GAM run on AgInS2O8 (space group No. 12) finished: cell volume (24 atoms) = 346.1 Å³
r2SCAN meta-GGA run on Mg2VMoO6 (space group No. 146) finished: conventional cell volume (hexagonal axes, 30 atoms) = 312.3 Å³
DFT-LDA run on Bi6Te5Se (space group No. 156) finished: cell volume (12 atoms) = 387.9 Å³
r²SCAN+rVV10 run on InAlSb2 (space group No. 115) finished: unit cell volume = 127.0 Å³, number of atoms in the cell = 4
r2SCAN meta-GGA run on ZrFeAl (space group No. 38) finished: unit-cell volume (Z = 8) = 387.8 Å³
DFT (PBEsol) run on CuAu2Zn (space group No. 119) finished: cell volume V = 118.6 Å³, number of formula units Z = 2, volume per atom = 14.83 Å³
r²SCAN+U run on CuMg4O5 (space group No. 12) finished: unit cell volume = 186.8 Å³, number of atoms in the cell = 20
r²SCAN+D3(BJ) run on In2SeS5 (space group No. 1) finished: unit cell volume = 205.4 Å³, number of formula units Z = 1
r2SCAN meta-GGA run on AlSn3Cu2 (space group No. 42) finished: unit cell volume = 459.3 Å³, number of formula units Z = 4
r²SCAN+rVV10 run on C3H5CuIN3S (space group No. 14) finished: volume of the unit cell = 733.6 Å³, number of atoms in the cell = 56
r2SCAN meta-GGA run on antiperovskite La3SnC finished: cell volume (5 atoms) = 142.4 Å³
DFT-LDA run on Ti3S2Se3Te (space group No. 156) finished: volume of the conventional unit cell = 182.3 Å³, number of atoms in the cell = 9
DFT (PBEsol) run on Nb2MnB2 (space group No. 127) finished: unit-cell volume = 110.3 Å³, number of formula units Z = 2
HSE06 hybrid DFT run on Cu4NiSn (space group C2) finished: cell volume V = 158.6 Å³, number of formula units Z = 2, volume per atom = 13.22 Å³
AM05 run on Na2PNO6 (space group No. 6) finished: volume of the conventional unit cell = 143.1 Å³, number of atoms in the cell = 10, volume per atom = 14.31 Å³
r2SCAN meta-GGA run on Zr2PdMn3Al2 (space group No. 156) finished: volume of the unit cell = 138.8 Å³, number of atoms in the cell = 8